Formula	Space group	Functional	Result
tetragonal TaZrHf2N	No. 123	DFT-r2SCAN	DOS at the Fermi level (SOC included) 0.54 per eV per atom; E_coh with spin-orbit coupling 6.74 eV atom⁻¹
cubic Zn4OS3	No. 215	DFT-r2SCAN	bulk elastic modulus 91 GPa
Sr2MgPd3Sb4	P-4m2	DFT-r2SCAN	average Bader charge of Sr 1.44 e; average Bader charge of Mg 1.57 e; average Bader charge of Pd -0.73 e; average Bader charge of Sb -0.56 e
hexagonal NiHf6P2	No. 189	DFT-r2SCAN	real permittivity ε′ at 633 nm -0.78; optical dielectric constant (imaginary part, 633 nm) 25
triclinic Cr2Sr6Li2ON8	No. 2	DFT-r2SCAN	distance between the nearest chromium and nitrogen atoms 1.73 Å; distance between the nearest lithium and oxygen atoms 1.96 Å; distance between the nearest strontium and oxygen atoms 2.43 Å; distance between the nearest strontium and nitrogen atoms 2.55 Å
monoclinic AsIF8	No. 15	r²SCAN+rVV10	mean atomic volume 15.5 Å³ per atom
tetragonal Au2Mn	No. 139	DFT-r2SCAN	real permittivity ε′ at 633 nm -1.6; optical dielectric constant (imaginary part, 633 nm) 8.5
orthorhombic Ta4GeC2	No. 63	DFT-r2SCAN	density of states at the Fermi energy 0.34 per eV per atom
tetragonal GaAgY2	No. 123	AM05	N(E) within ~0.2 eV of E_F 0.711 states/eV per atom; mean magnitude of the group velocity on the Fermi surface 3.469 10⁵ m/s
CaPo	Fm-3m	DFT-HSE06	calculated E_g 2.12 eV
YB4(100) with a Pt3Te4(0001) overlayer	-	r²SCAN+rVV10	work of separation W_sep 1.78 J m⁻²; minimum distance across the interface d_min 2.21 Å; contact potential 0.963 eV
orthorhombic GaAg2BaSe4	No. 23	r²SCAN+rVV10	bulk elastic modulus 49 GPa